crystal; space group; system; method; remark; result
strontium lanthanum nitride SrLaN4; No. 5; -; r²SCAN; -; "interband ε2 (3 eV) 2.4; interband ε2 (5 eV) 3.5"
VIr2Pd; Ama2; -; r²SCAN; -; "interband ε2 (0.5 eV) 89; interband ε2 (0.75 eV) 62; interband ε2 (1 eV) 54; interband ε2 (1.25 eV) 49; interband ε2 (1.5 eV) 49; interband ε2 (2 eV) 51"
TaPt8Zn2; C2/m; -; r²SCAN; -; "absorption of a small sphere in water (400 to 700 nm) 11 μm²/μm³; absorption of a small sphere in water (700 to 1350 nm) 3.9 μm²/μm³"
B20 RhSi; P213; holes; r2SCAN with spin–orbit coupling; The undoped crystal's own electrons and holes change the coefficient by 10 μV/K or more up to 10²¹ per cm³ at 300 K, up to 10²¹ at 600 K and up to 10²¹ at 900 K, and the second set's often at heavier doping and lower temperature too. Those values hang on the overlap, and on giving electrons and holes the same relaxation time. HSE06 gives these bands no gap; "Seebeck coefficient at 900 K (doping 1e+18 per cm³) 22 μV/K; Seebeck coefficient at 900 K (doping 1e+19 per cm³) 22 μV/K; Seebeck coefficient at 900 K (doping 1e+20 per cm³) 27 μV/K; Seebeck coefficient at 900 K (doping 1e+21 per cm³) 63 μV/K"